Calculated properties

monoclinic FeHf4NiP2 (Pm, no. 6) was studied in r2SCAN, where its energy above hull (E_hull) equals 57 meV per atom, its atomization energy per atom equals 6.10 eV atom⁻¹, its N(EF) equals 0.53 per eV per atom, its unenhanced Sommerfeld coefficient γ equals 9.92 mJ/(mol K²), its crystal density equals 11.36 g cm⁻³ and its formation energy with SOC equals -0.907 eV atom⁻¹.